Li₂AgFeF₆ in R3, #146 | r2SCAN+U | energy barrier for polarization reversal: 21.5 meV atom⁻¹